With HSE06, we obtain for MgSi₁₂C₁₂ (No. 156) a volume of the unit cell (Z = 1) of 261.8 Å³. Calculations on MgZnO₂ (magnesium zinc oxide) (No. 33) with r2SCAN yield a volume of the unit cell (16 atoms) of 189.0 Å³. Calculations on LiGeP (No. 160) with PET-OMat-S (machine-learned potential) yield a volume of the unit cell (hexagonal axes, Z = 3) of 168.9 Å³. With r2SCAN, we obtain for vacancy-ordered double perovskite Rb2PdBr6 (Fm-3m) a volume of the unit cell of 1149 Å³ and a number of atoms in the cell of 36.